formula  symmetry  functional  result
La$_4$PtCu$_3$  No. 25  DFT (r2SCAN)  first-neighbor distance r(Cu–Cu) 2.69 angstrom; nearest-neighbour bond length d(Pt–Cu) 2.82 angstrom; nearest-neighbour bond length d(La–Cu) 2.98 angstrom; nearest-neighbour bond length d(La–Pt) 3.07 angstrom
CsCeFeS3  P21/m  r2SCAN+rVV10  nearest-neighbour bond length d(Fe–S) 2.28 angstrom; nearest-neighbour bond length d(Ce–S) 2.81 angstrom; nearest-neighbour bond length d(Cs–S) 3.51 angstrom
Ti10GeSb6  P-31m  DFT (r2SCAN)  nearest-neighbour bond length d(Ti–Ge) 2.54 angstrom; first-neighbor distance r(Ti–Ti) 2.75 angstrom; nearest-neighbour bond length d(Ti–Sb) 2.77 angstrom
C$_{38}$H$_{30}$Cl$_2$O$_2$P$_2$Ru  No. 2  r2SCAN+rVV10  nearest-neighbour bond length d(H–C) 1.08 angstrom; nearest-neighbour bond length d(C–O) 1.14 angstrom; first-neighbor distance r(C–C) 1.39 angstrom; nearest-neighbour bond length d(C–P) 1.82 angstrom; nearest-neighbour bond length d(Ru–C) 1.93 angstrom; nearest-neighbour bond length d(Ru–Cl) 2.43 angstrom
AgAuTe$_2$  No. 71  r2SCAN+rVV10  nearest-neighbour bond length d(Au–Te) 2.74 angstrom; nearest-neighbour bond length d(Ag–Te) 2.87 angstrom
Ba$_2$CaCuMn$_2$F$_{14}$  No. 15  r2SCAN+U  nearest-neighbour bond length d(Mn–F) 1.83 angstrom; nearest-neighbour bond length d(Cu–F) 1.89 angstrom; nearest-neighbour bond length d(Ca–F) 2.27 angstrom; nearest-neighbour bond length d(Ba–F) 2.68 angstrom
C$_{18}$H$_{14}$ClN$_3$O$_3$  No. 2  r2SCAN+rVV10  nearest-neighbour bond length d(H–O) 0.97 angstrom; nearest-neighbour bond length d(H–N) 1.01 angstrom; nearest-neighbour bond length d(C–H) 1.08 angstrom; nearest-neighbour bond length d(C–N) 1.16 angstrom; nearest-neighbour bond length d(C–O) 1.24 angstrom; first-neighbor distance r(C–C) 1.37 angstrom
Tl2CdVF6  Fm-3m  r2SCAN+U  nearest-neighbour bond length d(V–F) 2.08 angstrom; nearest-neighbour bond length d(Cd–F) 2.21 angstrom; nearest-neighbour bond length d(Tl–F) 3.04 angstrom
Sr$_2$YBiO$_6$  No. 201  DFT (r2SCAN)  nearest-neighbour bond length d(Bi–O) 2.09 angstrom; nearest-neighbour bond length d(Y–O) 2.22 angstrom; nearest-neighbour bond length d(Sr–O) 2.53 angstrom
SrPdAuZn  No. 160  DFT (r2SCAN)  nearest-neighbour bond length d(Pd–Zn) 2.60 angstrom; nearest-neighbour bond length d(Au–Zn) 2.66 angstrom; nearest-neighbour bond length d(Sr–Pd) 3.16 angstrom
Y$_3$CoAg$_2$  No. 65  DFT (r2SCAN)  nearest-neighbour bond length d(Y–Co) 2.96 angstrom; nearest-neighbour bond length d(Y–Ag) 3.04 angstrom
Ba$_5$Ti$_4$TaO$_{15}$  No. 65  r2SCAN+U  nearest-neighbour bond length d(Ti–O) 1.91 angstrom; nearest-neighbour bond length d(Ta–O) 1.98 angstrom; nearest-neighbour bond length d(Ba–O) 2.77 angstrom